First-principles data

NASICON-type AgTi$_{2}$(PO$_{4}$)$_{3}$ | r2SCAN | B 141 GPa
tetragonal In5 Pt1 Sr1 in P4/mmm | r2SCAN | small-sphere absorption in water over the 400–700 nm range 15 μm²/μm³ | small-sphere absorption in water over the 700–1350 nm range 3.5 μm²/μm³
D03 FeCo$_{3}$ | r2SCAN | n(Fe 3d) per atom summed over filled states 6.7 | centre of gravity of the occupied Fe 3d states with respect to the Fermi energy -3.23 eV | n(Co 3d) per atom summed over filled states 7.7 | centre of gravity of the occupied Co 3d states with respect to the Fermi energy -3.21 eV
rhombohedral Ba1 Cs2 O6 P2 in R$\bar{3}$m | HSE06 | calculated band gap 6.04 eV